DFT results

Within DFT-r2SCAN, W2Mo5 (space group R-3m) is found to have an electric field gradient V_zz at W of -0.84 ×10²¹ V/m² and an asymmetry parameter η of the W EFG tensor of 0.00. Within DFT-r2SCAN, Sr2RhCu2 (space group Immm) is found to have a real relative permittivity (n² − k²) at 633 nm of -2.6 and an imaginary part of the dielectric function at 633 nm of 13. GaAu4Y (space group No. 10) was studied in DFT-r2SCAN, where its imaginary part of the interband dielectric function at 3 eV equals 8.1 and its imaginary part of the interband dielectric function at 5 eV equals 6.5. UScS3 (space group No. 63) (at 300 K) was studied in DFT-r2SCAN, where its frequency at which the normalised accumulated lattice thermal conductivity for 100 nm crystallites reaches 50% equals 88 1/cm and its frequency at which the normalised accumulated lattice thermal conductivity for 100 nm crystallites reaches 90% equals 219 1/cm. RuFeSrAs2 (space group No. 119) was studied in DFT-r2SCAN, where its Fermi-level density of states equals 0.20 per eV per atom. ScGe (space group Pnma) was studied in DFT-r2SCAN, where its distance between nearest germanium atoms equals 2.58 Å and its minimum Sc–Ge interatomic distance equals 2.75 Å. Zr2P2O (space group No. 12) (-1% biaxial strain in the (100) plane) was studied in PET-MAD-S 1.6 (machine-learned potential), where its frequency of the lowest Γ-point optical mode (negative values denote imaginary frequencies) equals 97.57 1/cm. CuSO4·H2O (space group P-1) (at 300 K) was studied in DFT-r2SCAN, where its third-order anharmonic force in classically sampled thermal configurations as a percent of the harmonic force equals 16. Within vdW-DF-cx, Zr2Co (space group I4/mcm) is found to have a total magnetic moment per atom of 0.00 μ_B/atom. Within r²SCAN+rVV10, KLa5C2Cl10 (space group P21/c) is found to have an electric field gradient V_zz at K of 0.95 ×10²¹ V/m², an asymmetry parameter η of the K EFG tensor of 0.58, a magnitude of e²qQ/h at the K site of 1.38 MHz and a highest nuclear quadrupole resonance frequency of potassium of 0.729 MHz. When Al2Be3Si6O18 (P6/mcc) is measured, the bulk modulus is 181.09 GPa (beryl, single crystal, 298 K, adiabatic, sample of density 2.698 g/cm3, Hill average from single-crystal elastic constants, ultrasonic pulse). Within r²SCAN+D3, Al2Be3Si6O18 (space group No. 192) is found to have a bulk elastic modulus of 188 GPa. Within DFT-r2SCAN, HfCa3Si2O9 (space group No. 14) is found to have an elastic stiffness constant C11 of 212 GPa, an elastic stiffness constant C12 of 81.7 GPa, an elastic stiffness constant C13 of 70.6 GPa, an elastic stiffness constant C22 of 173 GPa, an elastic stiffness constant C23 of 77.0 GPa and an elastic stiffness constant C33 of 198 GPa.